Computed values

| Formula | Symmetry | Method | Remark | Total spin moment per formula unit [μB] |
|---|---|---|---|---|
| CeBi3S6 | P2_1/m | r2SCAN+rVV10 | the magnetic order is undecided | 0.00 |
| W4Tc | R-3m | r²SCAN | - | 0.00 |
| Mg3CuO4 | R-3m | r²SCAN | another spin order may be lower | 1.00 |
| potassium orthostannate | P-1 | r²SCAN | - | 0.00 |